BLYP run on intermetallic TaPd in P4/nmm finished: unit cell volume (4 atoms) = 69.55 Å³
PBEsol run on Ga4SiO4 in I-4 finished: unit cell volume (18 atoms) = 279.9 Å³